Simulation summary

Q: What does HSE06 + spin-orbit coupling give for electron transport in rhombohedral tungsten ditelluride [R3m]?
A: The Seebeck coefficient at 300 K (doping 1e+18 per cm³) is -502 μV/K, the Seebeck coefficient at 300 K (doping 1e+19 per cm³) is -310 μV/K, the Seebeck coefficient at 300 K (doping 1e+20 per cm³) is -158 μV/K and the Seebeck coefficient at 300 K (doping 1e+21 per cm³) is -51 μV/K.

Task: estimate the r²SCAN + spin-orbit coupling result for mobile holes (h⁺) in tetragonal Cd<sub>2</sub>SnSiAs<sub>4</sub> [I-4] (remark: The undoped crystal's own electrons and holes change the coefficient by 10 μV/K or more up to 10¹⁸ per cm³ at 600 K and up to 10¹⁹ at 900 K, and the second set's often at heavier doping and lower temperature too. Those values hang on the gap, and on giving electrons and holes the same relaxation time. r2SCAN usually makes a gap too narrow. HSE06 gives these bands a gap of 0.89 eV).
Answer: Seebeck coefficient at 300 K (doping 1e+18 per cm³) 451 μV/K, Seebeck coefficient at 300 K (doping 1e+19 per cm³) 268 μV/K, Seebeck coefficient at 300 K (doping 1e+20 per cm³) 129 μV/K and Seebeck coefficient at 300 K (doping 1e+21 per cm³) 47 μV/K